First-principles data

formula, symmetry, system, theory, remark, direction-averaged surface stress (tensile positive) [N/m]
Ti5GeSb2, I4/mcm, "(101) surface, ending in Ti over Sb", r²SCAN, -, 1.5
La3CS2, Fddd, "(111) surface, ending in LaS over S", r²SCAN, -, 0.0
orthorhombic ScNiGa2 (021), Cmcm, terminated by Sc over Ga, r²SCAN, -, 1.8
tetragonal Hf4ZrC4 (001), I4/m, terminated by Hf4ZrC4 over Hf4ZrC4, r²SCAN, -, 3.4
MoPt2-type WPt2 (001), -, terminated by Pt over W, r²SCAN, -, 4.5
W3Mo, P4/mmm, "(001) surface, ending in half a plane of WMo over 2 W", r²SCAN, -, 2.4
hexagonal Zr3C2S (10-10), P6_3/mmc, "terminated by 0.5 S (out of ZrS) over Zr (out of ZrC), C (out of ZrC), ZrS0.5 (out of ZrS) and ZrC", r²SCAN, -, 2.3
AgHg2AlS4, I-42m, "(100) surface, ending in 2 S over AgHg2Al", r²SCAN, -, -0.5
orthorhombic Mo2C (100), Pnnm, terminated by half a layer of C over 2 Mo, r²SCAN, -, 1.4
half-Heusler MnRhSb (110), -, terminated by MnRhSb over MnRhSb, r²SCAN, -, 0.7
monoclinic SrRuO3 (100), C2/m, terminated by O over Sr, r²SCAN, -, -0.1
tetragonal LaZn2Al2 (112), I4/mmm, terminated by Zn over LaAl2, r²SCAN, -, 0.9
cubic Ba2CoMoO6 (100), Fm-3m, terminated by half a layer of Ba over O, r²SCAN+U, -, 2.2
Hf4BN3, Pm-3m, "(110) surface, ending in half a plane of Hf2N2 over Hf2BN", r²SCAN, -, 1.7
SrIn3, P63/mmc, "(0001) surface, ending in SrIn3 over SrIn3", r²SCAN, -, 0.3
trigonal InSiTe3 (10-13), P-31m, "terminated by Te over Te, SiTe, In, Te and Te", r²SCAN+rVV10, -, 0.2
Rb2Li2GeO4, P-1, "(001) surface, ending in Rb over O", r²SCAN, -, 0.8
monoclinic LaAs2 (102), P2_1/c, terminated by LaAs2 over LaAs2, r²SCAN+rVV10, -, 0.7
Zr6O, P-31m, "(2-1-11) surface, ending in 3 Zr over O", r²SCAN, -, 1.7
tetragonal Hf2In (101), I4/mmm, terminated by half a layer of In over Hf, r²SCAN, -, 1.1
orthorhombic FeAl6 (110), Cmcm, terminated by Al over 2 Al, r²SCAN, -, 2.4
TlTbSe2, R-3m, "(10-14) surface, ending in Se over TlTb", r²SCAN+rVV10, 4f levels left out, 0.4
tetragonal DyPt2Ge2 (112), P4/nmm, terminated by PtGe over Dy2Pt2Ge2, r²SCAN, -, 1.9
La2NiAl4Ge2, I4/mmm, "(101) surface, ending in Al over Ge", r²SCAN, -, 1.5